Compound; Symmetry; Case; Method; Remark; Result
CsLaTh2O6; P21/m; (010) surface, atoms: as cut; HSE06, as a correction to r2SCAN; -; "surface ionisation energy by HSE06 5.07 eV; surface electron affinity by HSE06 0.61 eV"
Ga4GeSb2Te; I-42m; (102) face; HSE06, as a correction to r2SCAN+rVV10; about 0.3 eV more on a face of like energy; "surface ionisation energy by HSE06 4.80 eV; surface electron affinity by HSE06 3.84 eV"
Sn5BF13; P21/c; (100) face; HSE06, as a correction to r2SCAN+rVV10; -; "surface ionisation energy by HSE06 7.60 eV; surface electron affinity by HSE06 at the most stable face 2.68 eV"
MgGeTeO6; P-31c; (0001) face; HSE06, as a correction to r2SCAN+rVV10; -; "surface ionisation energy by HSE06 8.05 eV; surface electron affinity by HSE06 at the most stable face 3.29 eV"